{"formula": "Zr₃CoSi₃", "sg": "C2/m", "xc": "PET-OMat-S (machine-learned potential)", "remark": "without LO-TO splitting", "top zone-centre optical mode [cm-1]": 412}
{"formula": "BaAu2GeSeS3", "sg": "P1", "xc": "r2SCAN+rVV10", "remark": "without LO-TO splitting", "top zone-centre optical mode [cm-1]": 371}
{"formula": "Mg3Zr2", "sg": "R-3m", "xc": "PET-MAD-S 1.6 (machine-learned potential)", "remark": "without LO-TO splitting", "top zone-centre optical mode [cm-1]": 244}
{"formula": "Sc₂S₃", "sg": "R3̄c", "case": "(112̄0)-plane biaxial strain: +1.6%, cell clamped out of plane", "xc": "DFT (r2SCAN)", "remark": "without LO-TO splitting", "top zone-centre optical mode [cm-1]": 334}
{"formula": "CsRb₂Br₃", "sg": "P3̄m1", "case": "in the CsRb₂Cl₃ lattice", "xc": "DFT (PBEsol)", "remark": "without LO-TO splitting", "top zone-centre optical mode [cm-1]": 126}
{"formula": "Cd4SeS3", "sg": "R3m", "xc": "r2SCAN+rVV10", "remark": "without LO-TO splitting", "top zone-centre optical mode [cm-1]": 298}
{"formula": "Pd₃CuZn₂", "sg": "P4/mmm", "xc": "DFT (PBEsol)", "remark": "without LO-TO splitting", "top zone-centre optical mode [cm-1]": 217}
{"formula": "NbRh₃Ge₂", "sg": "P4/mmm", "xc": "DFT (r2SCAN)", "remark": "without LO-TO splitting", "top zone-centre optical mode [cm-1]": 216}